Calculated properties

r2SCAN run on Nb4 S8 Ti1 in P63/mmc, No. 194 finished: hull distance = 0.0 meV atom⁻¹, atomisation energy per atom = 5.58 eV atom⁻¹, density of states at the Fermi energy = 0.22 per eV per atom, band-structure Sommerfeld coefficient γ_band = 6.9 mJ/(mol K²), mass density = 4.71 g cm⁻³
r2SCAN run on Al1 Na3 P2 in Ibam, No. 72 finished: vibrational contribution to the entropy at 50 K = 16.8 J/(mol K), vibrational contribution to the entropy at 100 K = 57.0 J/(mol K), vibrational contribution to the entropy at 200 K = 129.6 J/(mol K), vibrational contribution to the entropy at 298 K = 181.8 J/(mol K), vibrational contribution to the entropy at 600 K = 281.4 J/(mol K), vibrational contribution to the entropy at 1000 K = 356.4 J/(mol K)
PBEsol+DMFT run on Fe3CoB2 in Fmm2 finished: γ_el = 85.08 mJ/(mol K²)
PBEsol+DMFT run on Co1 Cu1 in Pm-3m, No. 221 finished: γ_el = 44.14 mJ/(mol K²)
PBEsol+DMFT run on Cu4 Ni1 Zr1 in F-43m, No. 216, with the lattice vectors of ZrAuCu4 finished: γ_el = 5.232 mJ/(mol K²)
r2SCAN run on paradamite (Zn2(AsO4)(OH)) finished: vibrational contribution to the entropy at 50 K = 13.5 J/(mol K), vibrational contribution to the entropy at 100 K = 46.8 J/(mol K), vibrational contribution to the entropy at 200 K = 113.4 J/(mol K), vibrational contribution to the entropy at 298 K = 169.2 J/(mol K), vibrational contribution to the entropy at 600 K = 293.4 J/(mol K), vibrational contribution to the entropy at 1000 K = 396.9 J/(mol K)
r2SCAN run on Au2 Nb2 Ta1 in I4/mmm, No. 139 finished: hull distance = 5 meV atom⁻¹, atomisation energy per atom = 5.71 eV atom⁻¹, density of states at the Fermi energy = 0.69 per eV per atom, band-structure Sommerfeld coefficient γ_band = 8.10 mJ/(mol K²), mass density = 14.31 g cm⁻³, formation energy per atom including spin-orbit coupling = -0.201 eV atom⁻¹
r2SCAN run on Si1 Sn3 Zr5 in P63/mcm, No. 193 finished: isochoric heat capacity C_V at T = 50 K = 64.8 J/(mol K), isochoric heat capacity C_V at T = 100 K = 144.0 J/(mol K), isochoric heat capacity C_V at T = 200 K = 197.1 J/(mol K), isochoric heat capacity C_V at T = 298 K = 210.6 J/(mol K), isochoric heat capacity C_V at T = 600 K = 221.4 J/(mol K), isochoric heat capacity C_V at T = 1000 K = 223.2 J/(mol K)
r2SCAN+rVV10, harmonic, at constant volume run on CdZnTe2 in I-42d finished: harmonic heat capacity C_V at 298 K (r2SCAN) = 96.8 J/(mol K)
r2SCAN run on Cd1 Gd1 Pd2 in P63/mmc, No. 194 finished: hull distance = 0.0 meV atom⁻¹, atomisation energy per atom = 4.05 eV atom⁻¹, density of states at the Fermi energy = 0.43 per eV per atom, band-structure Sommerfeld coefficient γ_band = 4.08 mJ/(mol K²), mass density = 9.87 g cm⁻³
PBEsol+DMFT run on N4 Ta2 Ti1 Zr1 in Cmmm, No. 65 finished: γ_el = 7.624 mJ/(mol K²)
r2SCAN run on Fe1 Pt1 Sc4 in C2/c, No. 15 finished: hull distance = 107 meV atom⁻¹, atomisation energy per atom = 4.87 eV atom⁻¹, density of states at the Fermi energy = 0.68 per eV per atom, band-structure Sommerfeld coefficient γ_band = 9.60 mJ/(mol K²), mass density = 5.88 g cm⁻³, formation energy per atom including spin-orbit coupling = -0.456 eV atom⁻¹